crystal, space group, method, result
LaSn2Sb, P4/mmm, r²SCAN+rVV10, states at the Fermi level 0.59 per eV per atom
tetragonal lithium vanadyl silicate (Li2VSiO5), "P4/nmm, no. 129", r²SCAN+U, magnetic moment 0.0 μB per atom